DFT results

BiCoPtO<sub>6</sub> [P-31c, #163] by r2SCAN+U → shear elastic modulus 84.2 GPa, Young's modulus 209 GPa, lateral contraction ratio ν 0.24, crystallographic density D<sub>x</sub> 9.14 g/cc, B 127 GPa, Ranganathan–Ostoja-Starzewski anisotropy index 0.64
Zr<sub>5</sub>In<sub>4</sub>Al [P4/mmm, #123] by r2SCAN → shear elastic modulus 57 GPa, Young's modulus 144 GPa
CsCuPo3Se [P212121] by r2SCAN+rVV10 → shear elastic modulus 9 GPa, Young's modulus 23 GPa
TbPdGe<sub>2</sub> [Immm, #71] by r2SCAN → shear elastic modulus 50.5 GPa, Young's modulus 131 GPa, lateral contraction ratio ν 0.30, crystallographic density D<sub>x</sub> 8.83 g/cc, B 110 GPa, Ranganathan–Ostoja-Starzewski anisotropy index 0.37